Computed values

AuAsF4 in Cmmm / PET-MAD-S 1.6 (machine-learned potential) / unit cell volume 195.4 Å³ / number of formula units Z 2 / volume per atom 16.29 Å³
BaSrLuFeO6 in F-43m / MACE-MPA-0 (machine-learned potential) / unit cell volume 548.5 Å³ / number of formula units Z 4
ZnGe2SnO5 in P3m1 / optB88-vdW / cell volume (Z = 1) 134.1 Å³ / volume per atom 14.90 Å³
Mg3CdO4 in P3m1 / r2SCAN / cell volume V (8 atoms) 103.1 Å³
HfZrMoRh in F-43m / PBEsol / unit cell volume 275.2 Å³ / number of formula units Z 4 / volume per atom 17.20 Å³
Na3MoO3F3 in R3 / r2SCAN / unit-cell volume (hexagonal axes) 393.6 Å³ / number of formula units Z 3
Cd2Pb3Sn3S8 in Pmm2 / PET-OMat-S (machine-learned potential) / volume of the conventional unit cell (Z = 1) 397.3 Å³ / volume per atom 24.83 Å³
Ba2HfTiO6 in Pmm2 / PBEsol / unit cell volume (10 atoms) 135.9 Å³ / volume per atom 13.59 Å³
Nb5In in P-62m / HSE06 / unit cell volume 112.0 Å³ / number of atoms in the cell 6
AgCuHgGeS4 in I-4 / AM05 / conventional cell volume 336.8 Å³ / number of formula units Z 2
Ca3La2Tl3 in P63/mcm / PBE / volume of the conventional unit cell (16 atoms) 548.3 Å³
Fe5Pd7 in C2/m / r2SCAN / unit cell volume 335.8 Å³ / number of atoms in the cell 24
TiTaCu5Pt in Pmm2 / EAM (force field) / unit cell volume 107.7 Å³ / number of formula units Z 1 / volume per atom 13.46 Å³
CsRb2As in Fm-3m / r2SCAN / unit cell volume 627.9 Å³ / number of atoms in the cell 16 / volume per atom 39.25 Å³
RbAu in P6_3/mmc / PBE / unit cell volume (Z = 2) 224.0 Å³
YInAl4N6 in Cm / PBEsol / unit cell volume (24 atoms) 291.1 Å³